Computed values

HSE predicts that NaZnAs (P4/nmm, tetragonal) has a computed E$_g$ (direct) of 1.22 eV.
HSE predicts that HgMnBr$_5$ (P$\bar{1}$, triclinic) has a computed E$_g$ (direct) of 1.30 eV and a computed band gap including spin-orbit coupling of 1.06 eV.
HSE gives FeTi2(PO4)3 (R-3c) a computed E$_g$ (direct) of 0.51 eV.
HSE predicts that K$_3$TeCl (P2$_1$/m, monoclinic) has a computed E$_g$ (direct) of 2.31 eV, a computed band gap including spin-orbit coupling of 2.24 eV and a computed min. direct gap (incl. SOC) of 2.24 eV.
HSE predicts that SiAsSe$_3$ (R$\bar{3}$, rhombohedral) has a computed E$_g$ (direct) of 1.91 eV and a computed band gap including spin-orbit coupling of 1.75 eV.
HSE predicts that Tl$_3$ZnMn$_2$F$_9$ (P$\bar{3}$m1, trigonal) has a computed E$_g$ (direct) of 4.54 eV and a computed band gap including spin-orbit coupling of 4.35 eV.
QSGW predicts that spinel tritin tetranitride (Fd$\bar{3}$m, cubic) (single point on the r2SCAN geometry) has a computed E$_g$ (direct) of 2.09 eV. Experiment gives it a band gap of 1.55 eV (γ, spinel).
HSE predicts that Tb3CoO6 (Cmc21) (remark: 4f levels left out) has a computed E$_g$ (direct) of 3.29 eV.
HSE gives Rb$_2$PbSnSb$_2$ (P3m1, trigonal) a computed E$_g$ (direct) of 0.67 eV, a computed band gap including spin-orbit coupling of 0.31 eV and a computed min. direct gap (incl. SOC) of 0.35 eV.
HSE predicts that Y$_3$AlTe$_6$ (Cmc2$_1$, orthorhombic) has a computed E$_g$ (direct) of 1.69 eV, a computed band gap including spin-orbit coupling of 1.53 eV and a computed min. direct gap (incl. SOC) of 1.58 eV.
HSE gives CaLaMnNbO6 (Pc) a computed E$_g$ (direct) of 3.43 eV.
HSE gives Mg$_2$MnTaO$_6$ (P1, triclinic) a computed E$_g$ (direct) of 2.74 eV and a computed band gap including spin-orbit coupling of 2.56 eV.